Simulation summary

At the DFT-r2SCAN level, CaPt₂GaPb (space group P4/nmm) shows a cell volume V (10 atoms) of 211.2 Å³.
At the PET-OMAD-S (machine-learned potential) level, Y₂In₃AlN₆ (space group Cm) shows a cell volume V (24 atoms) of 301.6 Å³.
At the DFT (LDA) level, tantalum tetrachloride (space group C2/m) shows a cell volume V (Z = 4) of 451.0 Å³.
At the DFT-r2SCAN level, Mn5FeN2 (space group Cmmm) shows a cell volume V of 187.7 Å³ and a number of atoms in the cell of 16.
According to DFT-PBEsol, Rb2Sn2AsBi (space group P3m1) has a cell volume V of 217.9 Å³ and a number of atoms in the cell of 6.
According to PET-OMat-S (machine-learned potential), Sc2MnS3 (space group Immm) (remark: not the ground state) has a cell volume V of 210.1 Å³, a number of atoms in the cell of 12 and a volume per atom of 17.51 Å³.
At the DFT-PBEsol level, Li₇BiO₆ (space group R3) shows a cell volume V (hexagonal axes, 42 atoms) of 412.4 Å³.
According to r2SCAN+rVV10, zinc telluride (space group Cmcm) has a cell volume V of 194.3 Å³ and a number of formula units Z of 4.
According to DFT-r2SCAN, Ba₃Fe₂Sc₂As₂O₅ (space group I4/mmm) has a cell volume V (28 atoms) of 492.2 Å³.
At the r2SCANh level, Cu₁₆Hg₇SnGe₈S₃₂ (space group Cm) shows a cell volume V of 2561 Å³ and a number of atoms in the cell of 128.
At the DFT-HSE06 level, Cs2NaInF6 (space group Fm-3m) shows a cell volume V of 723.2 Å³ and a number of formula units Z of 4.
At the DFT-r2SCAN level, Pb₂GeSiS₈ (space group C2/m) shows a cell volume V of 531.4 Å³ and a number of formula units Z of 2.
At the PET-OMat-S (machine-learned potential) level, YNi₄Sb₂ (space group P4₂/mnm) shows a cell volume V (Z = 2) of 228.8 Å³.
According to MACE-MPA-0 (machine-learned potential), iron monosilicide (space group F4̄3m) has a cell volume V (Z = 4) of 142.3 Å³ and a volume per atom of 17.79 Å³.
According to DFT-PBEsol, MgCd₂S₃ (space group I4̄m2) has a cell volume V of 288.1 Å³ and a number of atoms in the cell of 12.
At the r2SCAN+rVV10 level, K₂H(CN) (space group R3m) shows a cell volume V (hexagonal axes) of 335.9 Å³, a number of atoms in the cell of 15 and a volume per atom of 22.39 Å³.
At the DFT-r2SCAN level, Ni6IrIn (space group Fm-3m) shows a cell volume V of 385.3 Å³ and a number of formula units Z of 4.
According to r2SCAN+rVV10, Rb2PtI2Cl4 (space group I4/mmm) has a cell volume V of 552.1 Å³ and a number of formula units Z of 2.
According to PET-OMat-S+D3(BJ) (machine-learned potential), CoIrSb₂P₂ (space group Pc) has a cell volume V (12 atoms) of 206.7 Å³ and a volume per atom of 17.23 Å³.
At the MACE-MPA-0+D3(BJ) (machine-learned potential) level, Bi₂O₂BrCl (space group Imma) shows a cell volume V of 475.2 Å³ and a number of formula units Z of 4.
According to EAM (force field), Fe5Co4Pt (space group P4/mmm) (remark: doubtful: it relaxed to a cell whose proportions differ from the given one's by over 8%) has a cell volume V of 114.8 Å³ and a number of formula units Z of 1.
At the DFT-r2SCAN level, Ba₂CaPt₂ (space group Immm) shows a cell volume V (10 atoms) of 309.6 Å³.
At the PET-MAD-S 1.6 (machine-learned potential) level, In₂AlNAs₂ (space group Imm2) shows a cell volume V of 255.3 Å³ and a number of formula units Z of 2.
At the r2SCAN+rVV10 level, lithium thiocyanate (space group Amm2) shows a cell volume V of 178.5 Å³ and a number of formula units Z of 2.